When cubic IrRuNb₆ in Pm3̄ is calculated with DFT-r2SCAN, the energy above the ground-state hull is 0.0 meV/atom, the cohesion energy is 6.87 eV atom⁻¹, the density of states at the Fermi level is 0.53 per eV per atom, the γ_band is 9.92 mJ/(mol K²), the density is 10.37 g cm⁻³ and the ΔHf (incl. SOC) is -0.376 eV atom⁻¹.

We ran DFT-r2SCAN on tetragonal Au₃Pd₄Mn in I4/mmm and found that its energy above the ground-state hull is 6 meV/atom, its cohesion energy is 4.00 eV atom⁻¹, its density of states at the Fermi level is 0.37 per eV per atom, its γ_band is 6.96 mJ/(mol K²), its density is 14.04 g cm⁻³ and its ΔHf (incl. SOC) is -0.265 eV atom⁻¹.

We ran DFT-r2SCAN on orthorhombic Ni₃Co₇ in Amm2 and found that its energy above the ground-state hull is 22 meV/atom, its cohesion energy is 4.70 eV atom⁻¹, its density of states at the Fermi level is 0.74 per eV per atom, its γ_band is 17.5 mJ/(mol K²) and its density is 9.15 g cm⁻³.

When monoclinic Pu₂Tl₃Br₈ in C2/m is calculated with r2SCAN+U, the energy above the ground-state hull is 72 meV/atom, the density of states at the Fermi level is 0.41 per eV per atom, the γ_band is 12.5 mJ/(mol K²), the density is 5.63 g cm⁻³ and the total DOS at the Fermi energy calculated with SOC is 0.43 per eV per atom.